## SbP [C2]
r²SCAN+rVV10 results
energy above the ground-state hull: 146 meV per atom
cohesion energy: 3.03 eV atom⁻¹
density of states at the Fermi level: 0.21 per eV per atom
bare Sommerfeld coefficient: 0.98 mJ/(mol K²)
mass density: 4.67 g/cc
formation energy per atom including spin-orbit coupling: 0.148 eV atom⁻¹

## Au1 In1 Pd3 Sr1 [P-6m2]
r²SCAN results
energy above the ground-state hull: 31 meV per atom
cohesion energy: 3.94 eV atom⁻¹
density of states at the Fermi level: 0.33 per eV per atom
bare Sommerfeld coefficient: 4.74 mJ/(mol K²)
mass density: 9.74 g/cc
formation energy per atom including spin-orbit coupling: -0.620 eV atom⁻¹